Computed values

trigonal P3 Pd6 Y2 (space group P31m, No. 157), neutral Y on the Pd site (Y_{Pd}) (3-fold site), 33-atom supercell by DFT (r2SCAN) → average DOS within approximately ±0.4 eV of the Fermi level 0.417 states/eV per atom
monoclinic magnesium manganite (MgMn2O4) (space group Cm, No. 8) by r2SCAN+U → magnetization M 0.00 μ_B/atom [experimental value: MgMn2O4 (phase not stated): saturation moment per atom = 0.029 μB (4.2 K, approximate)]
orthorhombic Cu2 K1 Nb1 Se4 (space group Ama2, No. 40), N dopant on a Se site (N_{Se}), 4b site (0.25, 0.5, 0.5), under growth conditions most favorable to the defect by r2SCAN+rVV10 with HSE06 band edges → E_form (E_F at midgap) 2.01 eV
Nb-terminated NbB2(0001) with a Zn(0001) overlayer by r2SCAN+rVV10 → work of separation 3.53 J/m2, W_adh (upper limit 2 × metal surface energy) 1.15 J/m2, Young's contact angle 0 degrees, interfacial separation 2.05 Å